Simulation summary

hybrid DFT (HSE06) predicts that TiAlO3 (space group R-3) (+1% (0001) biaxial strain) (remark: doubtful: the cells may be in different spin or electronic states, so their differences needn't come from the stated change) has a largest spin moment on one atom of 0.861 μB.
r2SCAN50 gives a neutral Ga vacancy (next to 3 As and 1 Sb) in Ga6P2AsSb3 (space group P3m1) (36-atom cell) a largest spin moment on one atom of 0.123 μB.
hybrid DFT (HSE06) predicts that PdFeOTe (space group Pmmn) (spins parallel) has a largest spin moment on one atom of 3.824 μB.
WC gives LuVPO (space group Pmma) (on the lattice of LuVAsO) a largest spin moment on one atom of 2.349 μB.
DFT (PBEsol) predicts that CdCrF6 (space group R-3) has a largest spin moment on one atom of 1.696 μB.
hybrid DFT (HSE06) gives Sr2RuZnO6 (space group C2/m) a largest spin moment on one atom of 1.393 μB.
PBEsol+U gives CrHfF6 (space group I4/mmm) (collinear AFM, moments changing sign from one (001) plane to the next) a largest spin moment on one atom of 3.750 μB.
r2SCAN+rVV10 predicts that a N-for-O substitution (3-fold site) in artroeite (H2PbAlO2F3) (site fraction 1/8) (remark: doubtful: the result may have an error that comes from the set-up or the analysis) has a largest spin moment on one atom of 0.270 μB.
DFT (PBEsol) gives PbFe2HfO6 (space group Amm2) (remark: not the ground state) a largest spin moment on one atom of 3.650 μB.
PBEsol+SOC gives CuTa2O6 (space group Immm) (remark: doubtful: the moment doesn't fit the electron count, so bands are partly filled on this k-mesh) a largest spin moment on one atom of 0.560 μB and a largest orbital moment on one atom, in size of 0.107 μB.
hybrid DFT (HSE06) gives CrIBr2 (space group C2) (spins alternating (100) planes) a largest spin moment on one atom of 3.062 μB.
DFT (PBEsol) gives WCo2Pt (space group I-4m2) (collinear AFM, moments changing sign from one (100) plane to the next) (remark: doubtful) a largest spin moment on one atom of 0.000 μB.
DFT (PBEsol) gives tetragonal MoO2 (remark: doubtful: differences from other cells or methods may come from unequal k-meshes, smearings or other settings) a largest spin moment on one atom of 1.200 μB.
LDA+U gives Eu2H3Cl (space group P-3m1) (+2.4% (0001) biaxial strain) a largest spin moment on one atom of 6.741 μB.
DFT (PBEsol) gives Cs3CuF6 (space group P-1) (external pressure of 6 GPa) a largest spin moment on one atom of 1.117 μB.
vdW-DF-C09 gives BaRhAsO6 (space group P-31c) a largest spin moment on one atom of 0.924 μB.